Within r2SCAN meta-GGA, Cu6In (P3m1, trigonal) is found to have a net magnetic moment of 0.00 μB/atom.